DFT results

r²SCAN+rVV10 gives Ag3AuTe2 (Ibam) a mean Bader effective charge QB of Ag of 0.23 e, a mean Bader effective charge QB of Au of -0.27 e and a mean Bader effective charge QB of Te of -0.22 e.
r²SCAN predicts that orthorhombic GaPt5Mg2 (Pbam) has a Ga NQCC (absolute value) of 20.3 MHz and a maximum gallium nuclear quadrupole resonance (NQR) frequency of 10.2 MHz.
HSEsol predicts that rhombohedral GdGe26Si26Bi (R3m) (remark: the magnetic order is undecided) has a net magnetization of 0.13 μ_B/atom.
HSE06+SOC gives ZnS0.375Te0.625/Hg0.625Zn0.375Se on InP(001) a conduction band discontinuity ΔEc (positive if higher in the second layer) of -1.528 eV, a valence band discontinuity ΔEv (positive if higher in the first layer) of 0.184 eV, a calculated band gap of the first layer of 1.851 eV and a calculated band gap of the second layer of 0.507 eV.
HSE06 gives monoclinic NpK2O2Cl4 (C2/m) a maximum absolute local magnetic moment on Np (atomic-sphere integration) of 0.81 μB.
optB88-vdW gives CaAu2SiSe4 (I222) a heat of formation of -0.64 eV/atom.
Boltzmann equation in the hybrid HSE06 gives cubic CoZn3S4 (P-43m) (temperature: 300) (remark: without scattering by spins) an orientationally averaged κph at T = 300 K from the BTE with HSE06 force constants of 36.59 W/m·K, a lowest directional lattice thermal conductivity at 300 K from the Boltzmann transport equation with HSE06 of 36.59 W/m·K and a ratio of largest to smallest principal lattice thermal conductivity at 300 K from the phonon Boltzmann equation at the HSE06 level of 1.00.
r²SCAN predicts that monoclinic AlAu6Ag3 (P21/m) has a Vzz(Al) of -1.07 ×10²¹ V/m², an electric field gradient asymmetry η at the aluminum nucleus of 0.59, an Al NQCC (absolute value) of 3.80 MHz and a maximum aluminum nuclear quadrupole resonance (NQR) frequency of 1.08 MHz.
r²SCAN gives orthorhombic Tl5Ba6 (Immm) a Ba-5d N(EF) per eV per Ba atom of 0.36, a Tl-6s N(EF) per eV per Tl atom of 0.018 and a Tl-6p N(EF) per eV per Tl atom of 0.41.
r²SCAN+rVV10 predicts that triclinic C10H14O5 (P-1) has a minimum H–O interatomic distance of 0.98 Å, a minimum C–H interatomic distance of 1.09 Å, a minimum C–O interatomic distance of 1.22 Å and a shortest C–C bond length of 1.37 Å.
r²SCAN+rVV10 gives orthorhombic AuCsS (Cmcm) (at 300 K) a phonon thermal conductivity along the a axis of 1.4 W/m·K, a b-direction phonon thermal conductivity kph of 0.68 W/m·K and a lattice thermal conductivity κl in the c direction of 1.4 W/m·K.
HSE06 predicts that tetragonal In4TaHf (P4/mmm) (+2% biaxial strain in the (001) plane) has a minimum optical phonon frequency ω_min at the Γ point (imaginary modes negative) of 61.00 cm⁻¹.
r²SCAN+U+rVV10 predicts that monoclinic C6H12CaMnO12 (C2/c) has an in-plane effective mass of holes of 17 m_e, a hole density-of-states effective mass of 9.8 m_e, an effective valence band density of states (300 K) of 7.7e+20 cm^-3, a valence-band separation Ev1 − Ev2 within the VBM spin channel of 0.00 eV and an absolute VBM↑–VBM↓ separation of 1.69 eV.
r²SCAN+rVV10 with HSE06 band edges predicts that a vacancy on the selenium sublattice in monoclinic ordered Bi2Se0.5S2.5 (C2/m) (in the growth that favours it most) (remark: further charges may be stable) has a formation energy E_f of the defect with charge +2 for a Fermi level at the top of the valence band of -0.13 eV, a formation energy E_f of the defect with charge +1 for a Fermi level at the top of the valence band of 0.59 eV and a formation energy E_f of the defect with charge 0 for a Fermi level at the top of the valence band of 0.65 eV.
r²SCAN predicts that orthorhombic AuCaSr2 (Cmcm) has an unscreened free-electron (Drude) plasma energy of 3.15 eV, a minimum unscreened plasma energy over polarizations of 2.50 eV, a position of the lowest plasmon resonance of 3.62 eV, a transparency bandwidth above the plasmon resonance of 0.00 eV, a Q_LSP (−ε′/ε″) at 633 nm of 1.1 and a solar absorptance αs (opaque) of 33 %.
r²SCAN gives orthorhombic HgCs2S2 (Pbam) a r²SCAN energy gap without spin-orbit interaction of 2.65 eV.
r²SCAN+rVV10 predicts that C13H10O4 (P-1) has an effective mass of holes at an angle of 5° to [01−1] of 1.1 m_e and a [011] hole mass of 3.4 m_e.
HSE06 predicts that a substitutional oxygen impurity at the fluorine site in monoclinic BiCa2F (P21/c) (remark: further charges may be stable) has a (1-/0) acceptor level above the valence band of 0.02 eV and a (1-/0) acceptor level below the conduction band of 1.54 eV.
r²SCAN+rVV10 gives tetragonal EuSrH2I2 (P4mm) an exfoliation energy of 16.4 meV Å⁻², an exfoliation energy E_exf of 49 meV per atom and a vacuum level difference between the two sides of the monolayer of 0.05 eV.
r²SCAN gives monoclinic EuYAl6B8O24 (C2) a net magnetization of 0.15 μ_B/atom.
r²SCAN+rVV10 predicts that monoclinic InBa3N (C2/m) has a C11 of 34.1 GPa, a C12 of 17.7 GPa, a C13 of 4.4 GPa, a C22 of 38.9 GPa, a C23 of 6.5 GPa and a C33 of 65.7 GPa.
r²SCAN+rVV10 predicts that rhombohedral In2YCsCl6 (R3) has a distance to the convex hull of 73 meV per atom, a cohesive energy per atom of 3.76 eV/atom and a crystallographic density Dx of 3.35 g/cm³.
r²SCAN gives cubic PtNi4Ta (F-43m) a g(EF) of 0.54 per eV per atom.
r²SCAN predicts that α-Si3N4 (remark: signs depend on the cell's orientation) has a piezoelectric matrix element d11 (strain-charge form) of 0.2 pC/N, a piezoelectric matrix element d15 (strain-charge form) of -0.3 pC/N, a piezoelectric matrix element d31 (strain-charge form) of -0.1 pC/N and a piezoelectric matrix element d33 (strain-charge form) of 0.4 pC/N.
PET-OMat-S (machine-learned potential) predicts that monoclinic Au2Fe3MnC2 (Pm) has an incompressibility of 176 GPa.
r²SCAN gives Si2CGe (R3m) (remark: without LO-TO splitting) a maximum zone-center phonon frequency (no LO-TO splitting) of 766 cm⁻¹.
r²SCAN gives F on O's site next to N on O's site in cubic Y2O3 (Ia-3) (remark: F_O–N_O(+5) may not be converged) a binding energy Eb ((F_O–N_O)^5+ formed from F_O^1+ + N_O^4+, positive means attraction) of -1.13 eV.
r²SCAN+rVV10 gives C54 TiGe2 a density of electronic states g(E) within roughly 0.2 eV on either side of the Fermi level of 0.331 states/eV per atom.
HSE06 gives orthorhombic SiS2O8 (Pnnm) a heat of formation of -1.56 eV/atom.
r²SCAN gives rhombohedral GaRu3Sc4 (R-3m) an abs. cross section per particle volume (small sphere in water, 400–700 nm) of 15 μm²/μm³ and an abs. cross section per particle volume (small sphere in water, 700–1350 nm) of 5.9 μm²/μm³.
r²SCAN+U predicts that Ca2MnAl2Si3O12(OH) (P21/m) has a d(log moment)/d(log volume) of 0.07 and an incompressibility K of 128 GPa.
r²SCAN gives triclinic RuGa16La7O36 (P1) a crystallographic density Dx of 5.97 g/cm³, a decomposition energy ΔEd (compound minus competing phases) of 75 meV per atom and a cohesive energy per atom of 5.51 eV/atom.